LDA gives potarite (PdHg) a near-Fermi-level density of states (DOS, window half-width ≈ 0.2 eV) of 0.266 states/eV per atom and a mean carrier speed at the Fermi energy of 10.11 10⁵ m/s. r²SCAN gives copper(I) hexafluoroarsenate [No. 225] a cell volume per atom of 14.7 Å³ per atom. HSE gives Be on Si's site next to vanadium (V, which isn't a vacancy) on Si's site in 4H-SiC [P63mc] (remark: at or just beyond a band edge in HSE06) a charge-state transition level (−2/−3) referenced to the VBM of 3.18 eV and a charge-state transition level (−2/−3) under the CBM of -0.04 eV. r²SCAN predicts that Pd6GaAl [Cmmm] has an unscreened Drude plasma energy of 4.53 eV, a lowest principal unscreened plasma frequency of 4.26 eV, a Q_LSP (−ε′/ε″) at 633 nm of 0.25, a solar absorptance α_s (opaque) of 39 %, a light transmittance τ_v of a 10 nm layer of 23 % and a hyperbolic bandwidth of 0.00 eV. r²SCAN predicts that LaCuGa5 [No. 123] has a perceptual lightness L* of 88, a redness (a*) of -2, a b* value of 3 and a CIELAB chroma of 3. HSE gives Ba3Fe2IrO9 [P63mc] a maximum magnitude of the atomic-sphere moment μ(Fe) of 3.90 μ_B, a maximum magnitude of the atomic-sphere moment μ(Ir) of 1.22 μ_B and a maximum magnitude of the atomic-sphere moment μ(O) of 0.27 μ_B. r2SCAN+rVV10 gives Rb2TaOCl5 [I4mm] an energy above hull (E_hull) of 23 meV/atom, an E_coh per atom of 4.35 eV per atom, a density ρ of 3.82 g/cc and an E_form (SOC) of -2.194 eV per atom. HSE06+SOC gives free carriers (electrons) in La3Mg2Sb3O14 [No. 166] a Seebeck coefficient at 900 K and a carrier concentration of 1e+18 cm⁻³ of -522 μV K⁻¹, a Seebeck coefficient at 900 K and a carrier concentration of 1e+19 cm⁻³ of -326 μV K⁻¹ and a Seebeck coefficient at 900 K and a carrier concentration of 1e+20 cm⁻³ of -147 μV K⁻¹. HSE03 predicts that RuIrCo4 [C2/m] (remark: doubtful: the cells may be in different spin or electronic states, so their differences needn't come from the stated change) has a near-Fermi-level density of states (DOS, window half-width ≈ 0.2 eV) of 0.539 states/eV per atom, a spin polarization ratio near the Fermi energy of -46.51 % and a maximum site-projected spin moment of 2.233 μ_B. r²SCAN gives CuAg6Au12 [No. 148] a mean net atomic charge of Cu from Bader analysis of 0.31 e, a mean net atomic charge of Ag from Bader analysis of 0.18 e and a mean net atomic charge of Au from Bader analysis of -0.12 e. r2SCAN shifted to the HSE06 gap predicts that potassium heptafluoroprotactinate(V) [No. 15] has a direct absorption edge (α = 1 μm⁻¹) of 6.41 eV, a calculated energy difference ΔE (absorption onset minus band gap) of 0.05 eV, a direct absorption edge (α = 10 μm⁻¹) of 6.65 eV, an α_dir(589 nm) of 0.00 per μm and a η_max of an ideal 0.5 μm thick solar cell (direct transitions only) of 0.0 %. r²SCAN predicts that Nb5PdAu4 [P4/mmm] has an EFG tensor eigenvalue V_zz for Pd of -2.63 ×10²¹ V/m², a η_Q(Pd) of 0.00, a Pd quadrupolar coupling magnitude of 42.0 MHz and a max. NQR freq. (Pd) of 12.6 MHz.